{"formula": "ordered Hf0.5Zr1.5Se3", "sg": "C2/m, #12", "xc": "r2SCAN", "heat of formation [eV atom⁻¹]": -1.5}
{"formula": "Ga1 Hf3 In2 Ir3 Mg3", "sg": "Imm2, #44", "xc": "vdW-DF3-opt1", "remark": "doubtful: it includes the strain energy of another functional's geometry", "heat of formation [eV atom⁻¹]": -0.5}
{"formula": "H5 Hf4 N1", "sg": "R-3m, #166", "xc": "r2SCAN", "heat of formation [eV atom⁻¹]": -0.8}
{"formula": "F6 Ge1 K1 Li1", "sg": "P312, #149", "xc": "PBEsol+D3(BJ)", "heat of formation [eV atom⁻¹]": -2.8}
{"formula": "Mg4 Mn1 Se1 Te4", "sg": "I-4, #82", "xc": "r2SCAN+rVV10", "heat of formation [eV atom⁻¹]": -1.0}
{"formula": "Li1 Mn1 Ni1 O4", "sg": "Imma, #74", "xc": "r2SCAN+U", "heat of formation [eV atom⁻¹]": -1.7}
{"formula": "In4 Ir1 Lu5", "sg": "P4/mmm, #123", "xc": "PBEsol", "heat of formation [eV atom⁻¹]": -0.5}
{"formula": "Ca2 S4 Se1 Zn3", "sg": "I-4m2, #119", "xc": "AM05", "heat of formation [eV atom⁻¹]": -1.1}
{"formula": "C1 Nb2", "sg": "Pnnm, #58", "xc": "r2SCAN", "heat of formation [eV atom⁻¹]": -0.6, "experiment": "C1 Nb2 (phase not stated): formation enthalpy -0.656 eV/atom (298 K)"}
{"formula": "MgCdSSe", "sg": "P63mc", "xc": "AM05", "heat of formation [eV atom⁻¹]": -0.9}
{"formula": "CaIrAsO6", "sg": "P-31c", "xc": "r2SCAN", "heat of formation [eV atom⁻¹]": -1.7}
{"formula": "Cu2 Mo1 Se4", "sg": "I-42m, #121", "xc": "r2SCAN+rVV10", "heat of formation [eV atom⁻¹]": -0.4}
{"formula": "Ba1 F4 Ni1", "sg": "Cmc21, #36", "xc": "r2SCAN+U", "heat of formation [eV atom⁻¹]": -3.3}
{"formula": "K4ZrO4", "sg": "P-1", "xc": "r2SCAN", "heat of formation [eV atom⁻¹]": -2.2}
{"formula": "Pb2Mn2S3Te", "sg": "Pm", "xc": "r2SCAN", "heat of formation [eV atom⁻¹]": -0.7}
{"formula": "Ca1 Cr2 Eu1 O6", "sg": "Pmn21, #31", "xc": "r2SCAN+U", "heat of formation [eV atom⁻¹]": -2.8}
{"formula": "Ga1 Pt2 Ti3", "sg": "P4/mmm, #123", "xc": "r2SCAN", "heat of formation [eV atom⁻¹]": -0.8}
{"formula": "ordered InI0.5Br0.5", "sg": "P-1, #2", "xc": "r2SCAN+D3(BJ)", "remark": "doubtful: it relaxed to a cell whose proportions differ from the given one's by over 8%", "heat of formation [eV atom⁻¹]": -0.7}
{"formula": "F1 O1 Sb1", "sg": "P212121, #19", "xc": "r2SCAN+D4", "heat of formation [eV atom⁻¹]": -1.9}
{"formula": "L21 Ni2VSn", "xc": "BLYP", "heat of formation [eV atom⁻¹]": 0.0}
{"formula": "Cu1 Ge1 Zr1", "sg": "Pnma, #62", "xc": "r2SCAN", "heat of formation [eV atom⁻¹]": -0.6}
{"formula": "Ba4Ge2SeS7", "sg": "P1", "xc": "MACE-MPA-0+D3(BJ) (machine-learned potential)", "heat of formation [eV atom⁻¹]": -1.6}
{"formula": "Cu2 In1 Sr2", "sg": "Cmmm, #65", "xc": "r2SCAN", "heat of formation [eV atom⁻¹]": -0.2}
{"formula": "Ag2SeO4", "sg": "Fddd", "xc": "HSE06", "heat of formation [eV atom⁻¹]": -0.5, "experiment": "formation enthalpy -396 kJ/mol (298.15 K)"}